Calculated properties

| formula | space group | case | theory | result |
|---|---|---|---|---|
| Na2CaNiF6 | P21/c | - | r2SCAN+U | Weiss temperature -0.12 K |
| CaVSb2O8 | Cmmm | - | r2SCAN+U | convex hull distance ΔE_hull 122 meV per atom; calculated density 5.40 g/cm^3; formation enthalpy with spin-orbit coupling -2.119 eV atom⁻¹ |
| AuGaO2 | P63/mmc | at 600 K | r2SCAN | median mean free path of heat-carrying phonons 26 nm; median phonon group velocity (heat-carrying modes) 2.8 km/s; thermal-conductivity-weighted median phonon lifetime 10 ps |
| LuCoPO | P4/nmm | +0.75% biaxial strain in the (001) plane | r2SCAN | net spin moment 0.13 μ_B/atom |
| Be6 I13 K1 | No. 148 | - | r2SCAN+rVV10 | modulus of rigidity 6 GPa; Young's modulus E 16 GPa |
| selenium monosulfide | No. 1 | - | r2SCAN+rVV10 | mean on-site interatomic force constant (IFC) for Se 117 N/m; mean on-site interatomic force constant (IFC) for S 130 N/m |
| Cl3 F1 H2 K6 | No. 12 | - | r2SCAN+rVV10 shifted to the HSE06 gap | n(0) 1.54; optical permittivity ε_opt 2.39; n at 589 nm 1.57; Δn (long-wavelength limit) 0.007; birefringence Δn at 589 nm 0.006; Abbe no. 36 |
| As2 Co1 Hf1 Sr1 | No. 119 | - | HSE06 | softest optical mode frequency at q = 0 (negative if unstable) -554.1 cm-1 |